r²SCAN+U run on CuNiF4 in Pc, #7 finished: calculated minimum direct energy gap = 2.93 eV